Compound  Space group  Theory  Result
Zr2CB  Pmma, no. 51  BEEF-vdW  unit cell volume 110.9 Å³; number of atoms in the cell 8
Mg2GePBr3  P4/mmm, no. 123  PET-OMAD-S (machine-learned potential)  unit cell volume (7 atoms) 160.0 Å³; volume per atom 22.85 Å³